DFT results

Crystal  Symmetry  Method  Remark  Result
CdBeSi₂As₄  I-4, #82  hybrid DFT (HSE06)  -  cell volume V 341.4 Å³; number of formula units Z 2
Y₂La₄O₉  C2/m, #12  DFT (r2SCAN)  -  cell volume V (30 atoms) 462.6 Å³
NiFe₂B₃  Cmcm, #63  MACE-MPA-0 (machine-learned potential)  -  cell volume V 187.6 Å³; number of formula units Z 4
La₄Ba₃O₉  R3, #146  BEEF-vdW  -  cell volume V (hexagonal axes, 48 atoms) 972.8 Å³
In2GaPAs2  P3m1  DFT (r2SCAN)  -  cell volume V (6 atoms) 154.0 Å³
WMg₃O₆  P2₁/c, #14  DFT-PBEsol  -  cell volume V (Z = 2) 204.2 Å³; volume per atom 10.21 Å³
Al₂Ni₂ScLa  P-3m1, #164  DFT-PBEsol  -  cell volume V (6 atoms) 110.0 Å³
V3O5  P2/c  r2SCAN+U  -  cell volume V (Z = 4) 329.6 Å³
InTiZr₂  P4/mmm, #123  DFT-PBE  -  cell volume V 83.96 Å³; number of formula units Z 1
MoTi₅N₆  P-3m1, #164  hybrid DFT (HSE06)  -  cell volume V (Z = 1) 112.6 Å³
Ti₃Te  Pm-3m, #221  DFT-PBEsol  -  cell volume V (4 atoms) 68.13 Å³
Al₃Fe₂Si  Fd-3m, #227  DFT-PBEsol  -  cell volume V (Z = 16) 1211 Å³
HgCdGeTe4  I-4  r2SCAN+rVV10  -  cell volume V (Z = 2) 458.1 Å³
PAt₃O₄  P4/nmm, #129  r2SCAN+rVV10  -  cell volume V (16 atoms) 449.4 Å³; volume per atom 28.09 Å³
CuVO3  C2/m  hybrid DFT (HSE06)  -  cell volume V (20 atoms) 284.0 Å³
AlCu₂Ni  R3m, #160  EAM (force field)  doubtful: it relaxed to a cell whose proportions differ from the given one's by over 8%  cell volume V (hexagonal axes, 12 atoms) 153.2 Å³
BiCsO₂  C2/c, #15  hybrid DFT (HSE06)  -  cell volume V (Z = 4) 405.0 Å³
AlGa₄As₅  Cm, #8  PET-OMat-S (machine-learned potential)  -  cell volume V 475.2 Å³; number of formula units Z 2
ordered SnS₀.₇₅Te₀.₂₅  Amm2, #38  DFT (r2SCAN)  -  cell volume V (16 atoms) 435.2 Å³; volume per atom 27.20 Å³
ScIO₇Se  P1, #1  DFT (r2SCAN)  -  cell volume V (Z = 1) 164.2 Å³; volume per atom 16.42 Å³
NaLiGa2Te4  I-4  r2SCAN+rVV10  -  cell volume V 506.6 Å³; number of formula units Z 2
C30H40Br2O2S2  P-1  r2SCAN+rVV10  -  cell volume V 698.4 Å³; number of formula units Z 1
HoN  Fm-3m  revPBE+D3  -  cell volume V 113.0 Å³; number of atoms in the cell 8; volume per atom 14.12 Å³
Cr₄Mo₄CN₇  P3m1, #156  MACE-MPA-0 (machine-learned potential)  -  cell volume V 147.8 Å³; number of atoms in the cell 16
Re₈WC  P3m1, #156  DFT (r2SCAN)  -  cell volume V (10 atoms) 139.0 Å³
Cr3MnO8  Cm  DFT-PBEsol  -  cell volume V 257.1 Å³; number of atoms in the cell 24
NaWO3  Pm-3m  DFT (r2SCAN)  -  cell volume V 58.25 Å³; number of atoms in the cell 5; volume per atom 11.65 Å³
LaCd₂S₃  P-3m1, #164  hybrid DFT (HSE06)  -  cell volume V 134.0 Å³; number of formula units Z 1
CrB-type BaPb  Cmcm  PET-OMAD-S (machine-learned potential)  -  cell volume V (8 atoms) 321.3 Å³
Ag4Mg3TeO8  R-3m  r2SCANh  -  cell volume V (hexagonal axes, Z = 3) 612.0 Å³; volume per atom 12.75 Å³
half-Heusler hafnium nickel tin  F-43m, #216  DFT-PBE  -  cell volume V 229.6 Å³; number of atoms in the cell 12
Rh2InPb3  Fmm2  DFT (r2SCAN)  -  cell volume V 515.8 Å³; number of atoms in the cell 24; volume per atom 21.49 Å³